First-principles data

Formula & Symmetry & System & Method & Remark & Result \\
\hline
V$_4$Nb & R$\bar{3}$m, No. 166 & at a pressure of 12 GPa & DFT-HSE06 & - & calculated band gap 0.00 eV \\
CaPt$_3$O$_6$ & Cmmm, No. 65 & - & DFT-r2SCAN & - & electron Frohlich coupling 0.832; electron polaron binding 33 meV; mean longitudinal polar phonon 39 meV \\
AgMg2InS4 & Cm & at 300 K & DFT-r2SCAN & - & lattice thermal conductivity 1.9 W/(m K); isotopically pure lattice thermal conductivity 2.0 W/(m K); lattice thermal conductivity in 100 nm grains 1.6 W/(m K); lattice thermal diffusivity 1.2 mm²/s; isochoric heat capacity 1.59 MJ/(m³ K); heat capacity weighted anharmonic linewidth percent of frequency 3.1 \\
Ba6Ga5 & Immm & - & DFT-r2SCAN & - & states at the Fermi level 0.39 per eV per atom \\
amorphous Nb2O5 & - & interstitial H & DFT-HSE06 & this method missed its lab check; a learned potential made the glass; only 3 of 6 sites gave a value & standard deviation over sites of the vertical level above valence band (charge 0 to +1) 0.02 eV \\
Cu$_3$CoPtNi & P4mm, No. 99 & - & WC & - & density of states within about 0.2 eV of the Fermi level 1.032 states/eV per atom; spin polarisation near the Fermi level -57.42 %; largest spin moment on one atom 1.711 μB \\
MnFe5Ni6 & Cmmm & - & DFT-r2SCAN & - & magnetisation 1.90 T; spin polarisation at Fermi level -54 % \\
LaBiCu$_2$O$_2$S$_2$ & P4mm, No. 99 & $\mathrm{Va_{S}}$ center, 1a site (0, 0, 0.51), most favorable growth conditions for the defect & r²SCAN with HSE06 band edges & further charges may be stable & formation energy with Fermi level at valence band top (charge +2) 0.31 eV; formation energy with Fermi level at valence band top (charge 0) 1.82 eV \\
cubic BaSnO$_3$(100) deposited on B1 MgO(100) & - & - & r²SCAN+rVV10 with HSE06 band edges & - & valence offset (film less substrate) -0.153 eV; conduction offset (film less substrate) -4.26 eV \\
Ti$_2$NbGa$_3$ & Cmmm, No. 65 & - & DFT-r2SCAN & - & electrons per atom (filled shells, Ga 4p) 2.3; band centre from the Fermi level (filled shells, Ga 4p) -3.43 eV \\
C$_{28}$H$_{22}$N$_2$O$_{18}$Sm$_2$ & P$\bar{1}$, No. 2 & - & r²SCAN+rVV10 & - & electron density of states mass 11 m_e; effective density of conduction states at 300 K 9.6e+20 per cm³; distance to the next conduction band 0.00 eV; hole mass 6.7 m_e; hole density of states mass 6.3 m_e; effective density of valence states at 300 K 4e+20 per cm³ \\
AuAlTe$_2$ & Pccm, No. 49 & - & HSE06 + spin-orbit coupling & - & undoped Seebeck coefficient (a, 900 K) 60 μV/K; undoped Seebeck coefficient (b, 900 K) -514 μV/K; undoped Seebeck coefficient (c, 900 K) -28 μV/K \\
TlRa$_2$LaCu$_2$O$_7$ & Pmm2, No. 25 & - & r²SCAN+U & - & nearest neighbours (Cu–O) 1.98 Å; nearest neighbours (Tl–O) 2.11 Å; nearest neighbours (La–O) 2.52 Å; nearest neighbours (Ra–O) 2.70 Å \\
amorphous germanium-antimony-selenium (31 at.% Ge, 36 at.% Sb and 33 at.% Se) & - & - & r²SCAN+rVV10 & a learned potential made the glass & harmonic heat capacity (500 K) 0.266 J/(g K); harmonic heat capacity (600 K) 0.267 J/(g K) \\
PdAu$_3$Zn$_6$ & P2$_1$/m, No. 11 & - & DFT-r2SCAN & - & volume 15.0 Å³ per atom \\
CaV4O9 & P4/n & - & PBEsol+DMFT at 600 K & - & magnetic ions' share of the states at the poorer edge of the gap by DMFT, taken as 0 if there is no gap or a wide band sets it 81 % \\
2H-WS$_2$ & - & $\mathrm{Al_{W}}$ center & r²SCAN+rVV10 with HSE06 band edges & further charges may be stable & transition level above valence band (0/-1) 0.38 eV; transition level below conduction band (0/-1) 1.20 eV \\
Rh$_2$MnIn & P4/mmm, No. 123 & UUD spin structure & DFT-HSE06 & - & density of states within about 0.4 eV of the Fermi level 0.217 states/eV per atom; spin polarisation near the Fermi level 5.67 %; largest spin moment on one atom 4.187 μB; energy relative to the parallel start 20.55 meV per Mn atom \\
MnNiCuAl & F$\bar{4}$3m, No. 216 & - & DFT-r2SCAN & - & states at the Fermi level per eV per atom of its element (Mn 3d) 0.45; states at the Fermi level per eV per atom of its element (Ni 3d) 0.42; states at the Fermi level per eV per atom of its element (Cu 3d) 0.13; states at the Fermi level per eV per atom of its element (Al 3p) 0.39 \\
LaCoAs & I4$_1$md, No. 109 & lattice parameters set to LaRhAs values & DFT-PBEsol & - & lowest optical phonon at the zone centre (negative if imaginary) 60.05 cm⁻¹ \\
Tl$_2$CaUTe$_4$ & P2/m, No. 10 & - & r²SCAN+rVV10 & - & net moment 0.00 μB per atom \\
InMo$_6$Se$_4$S$_4$ & P1, No. 1 & - & DFT-r2SCAN & - & electrons per atom (filled shells, In 5s) 1.2; band centre from the Fermi level (filled shells, In 5s) -5.34 eV; electrons per atom (filled shells, In 5p) 1.4; electrons per atom (filled shells, Mo 4d) 5.2; band centre from the Fermi level (filled shells, Mo 4d) -2.51 eV; electrons per atom (filled shells, Se 4p) 4.4 \\
wurtz-stannite Li$_2$CdSiS$_4$ & - & $\mathrm{Si_{Li}}$ center, under the most favorable growth conditions for the defect & r²SCAN with HSE06 band edges & - & formation energy with Fermi level at valence band top (charge +3) -3.17 eV; formation energy with Fermi level at valence band top (charge +2) -1.35 eV; formation energy with Fermi level at valence band top (charge +1) 0.23 eV; formation energy with Fermi level at valence band top (charge 0) 3.09 eV; formation energy with Fermi level at valence band top (charge -1) 6.21 eV \\
Ag$_2$Al$_2$SeS$_3$ & C2, No. 5 & (110) surface, Ag termination above S and Ag, from the bulk band edges & DFT-r2SCAN & - & surface electron affinity 3.66 eV \\
Ta2Ga3 & C2/m & - & DFT-r2SCAN & - & colour CIELAB (L*) 76; colour CIELAB (a*) 1; colour CIELAB (b*) 1; colour CIELAB (C*) 2 \\
hexagonal La$_2$O$_3$ & - & $\mathrm{Ni_{i}}$ migration, charge state 0 & CCSD(T) embedded in RPA+ & this method missed its lab check & migration barrier (within the (0 0 1) plane) 0.55 eV \\
K$_3$NaZn$_2$Ge$_2$ & Pm, No. 6 & - & DFT-r2SCAN & - & energy above hull 15 meV/atom; cohesive energy 1.98 eV/atom; density 2.96 g/cm³ \\
In$_2$Ga$_2$Sb$_3$As & P3m1, No. 156 & - & DFT-r2SCAN & without LO-TO splitting & top optical phonon 217 cm⁻¹ \\
Co2Sn3 & P63/mmc & (0001) surface, 6.3 Å film & HISS & - & calculated band gap 0.00 eV \\
EuHgGeSe$_4$ & Ama2, No. 40 & - & r²SCAN+rVV10 & - & band centre from the valence band top (filled shells, Ge 4s) -10.66 eV; electrons per atom (filled shells, Ge 4p) 2.2; electrons per atom (filled shells, Se 4p) 4.6; band centre from the valence band top (filled shells, Se 4p) -3.52 eV \\
SrZn$_3$Sn$_2$ & C2/m, No. 12 & - & DFT-r2SCAN & - & states at Fermi level with spin-orbit coupling 0.27 per eV per atom \\
tetragonal SrBi$_2$Ta$_2$O$_9$ & - & - & DFT-r2SCAN & - & hole mass (in the ab plane) 3.0 m_e; hole mass (along c) 9.3 m_e \\